{"formula": "orthorhombic CuMnSb2Se5", "sg": "No. 36", "xc": "r2SCAN+rVV10", "elastic tensor component C11 [GPa]": 76.0, "elastic tensor component C12 [GPa]": 19.6, "elastic tensor component C13 [GPa]": 34.5, "elastic tensor component C22 [GPa]": 28.6, "elastic tensor component C23 [GPa]": 15.1, "elastic tensor component C33 [GPa]": 49.7}
{"formula": "hexagonal TbCd3", "sg": "No. 194", "xc": "r²SCAN", "elastic tensor component C11 [GPa]": 84.1, "elastic tensor component C12 [GPa]": 62.2, "elastic tensor component C13 [GPa]": 40.4, "elastic tensor component C33 [GPa]": 126, "elastic tensor component C44 [GPa]": 28.3}
{"formula": "orthorhombic YNiGeSi", "sg": "No. 63", "xc": "r²SCAN", "elastic tensor component C44 [GPa]": 77.7, "elastic tensor component C55 [GPa]": 62.2, "elastic tensor component C66 [GPa]": 57.8}
{"formula": "orthorhombic YHfAg6", "sg": "No. 25", "xc": "r²SCAN", "elastic tensor component C11 [GPa]": 181, "elastic tensor component C12 [GPa]": 71.2, "elastic tensor component C13 [GPa]": 67.7, "elastic tensor component C22 [GPa]": 137, "elastic tensor component C23 [GPa]": 84.2, "elastic tensor component C33 [GPa]": 165}